When Sr3Ge2N2 [P21/m] is calculated with HSE06 + SOC, the undoped Seebeck coefficient at 300 K is -3 μV K⁻¹, the undoped Seebeck coefficient at 600 K is -5 μV K⁻¹ and the undoped Seebeck coefficient at 900 K is -8 μV K⁻¹. When a film of CuAlTe2(110) on GaSb(110) is calculated with r2SCAN+rVV10 with HSE06 band edges (remark: this method missed its lab check), the conduction band offset (CuAlTe2 relative to GaSb) is 0.80 eV. When the Ge/Si0.65625Ge0.25Sn0.09375 heterojunction, coherently strained to (001)-oriented Ge is calculated with HSE06 + SOC, the valence band offset (Ge relative to Si0.65625Ge0.25Sn0.09375) is 0.318 eV, the calculated band gap Eg of Ge is 0.716 eV and the calculated band gap Eg of Si0.65625Ge0.25Sn0.09375 is 0.665 eV. When Co on Zn's site in AgZnPS4 [Pna21] (in the growth that favours it most) is calculated with r2SCAN with HSE06 band edges (remark: further charges may be stable), the formation energy at the VBM for charge state +1 is -0.21 eV, the formation energy at the VBM for charge state 0 is 0.08 eV and the formation energy at the VBM for charge state -1 is 2.19 eV. When Mo3SeS3Te2 [Cm] is calculated with r2SCAN+rVV10, the directionally averaged hole effective mass (harmonic mean) is 0.935 m₀, the polycrystalline shear modulus in the Voigt-Reuss-Hill approximation is 35.41 GPa, the VRH Young's modulus is 86.12 GPa, the ΔE_mix vs. Cm Mo3S4Te2 and Cm Mo3Se4Te2 is 9.611 meV/atom and the ν (Hill average) is 0.216. We ran r²SCAN on an isolated Si impurity in A15 Nb3Al [Pm-3n] (remark: it replaces Al; with a chemical potential of -1.05 eV for the replaced atom) and found that its solution enthalpy referenced to the pure solute element is -1.79 eV. We ran r2SCAN+rVV10 on C4H8CdF4MoN2O4 [P3221] and found that its Mo 4d electron count per atom (filled states) is 3.2, its Mo 4d-band center vs. VBM (occupied states) is -4.61 eV, its C 2p electron count per atom (filled states) is 2.8, its C 2p-band center vs. VBM (occupied states) is -5.02 eV, its O 2p electron count per atom (filled states) is 4.8 and its O 2p-band center vs. VBM (occupied states) is -3.13 eV. We ran HSE06+D3 on WTeSe [Pnma] (no spin) and found that its theoretical density is 9.76 g/cm³.